When Cs3InCl4 in #63 is calculated with r2SCAN+rVV10, the dNN(In–Cl) is 2.92 angstrom and the dNN(Cs–Cl) is 3.43 angstrom.